Within LDA, orthorhombic TaNbN2 [Imm2] is found to have a cell volume of 83.15 Å³ and a number of formula units Z of 2. Within LDA, tetragonal Sc2GaN3 [I4/mmm] is found to have a cell volume of 125.3 Å³ and a number of formula units Z of 2. orthorhombic HfSnWGeO8 [Imm2] was studied in PBEsol, where its volume of the conventional unit cell equals 282.9 Å³ and its number of atoms in the cell equals 24. Hg3TeS2 [Fdd2] was studied in r2SCAN+rVV10, where its volume of the unit cell equals 2722 Å³ and its number of formula units Z equals 16.